Simulation summary

crystal & symmetry & functional & result \\
\hline
Cl$_{2}$Sn & C2/m, #12 & rVV10 & unit cell volume (Z = 6) 499.2 Å³; volume per atom 27.73 Å³ \\
Mo$_{2}$S$_{3}$Se$_{3}$Ti & Cm, #8 & HSE06+D3(BJ) & unit cell volume (Z = 2) 325.7 Å³; volume per atom 18.09 Å³ \\
Fe2Pt3Ni3 & Pmmm & PET-OMat-S (machine-learned potential) & unit cell volume 104.3 Å³; number of formula units Z 1; volume per atom 13.04 Å³ \\
AsF$_{6}$Rh & R-3, #148 & WC & unit cell volume (hexagonal axes, Z = 3) 325.3 Å³ \\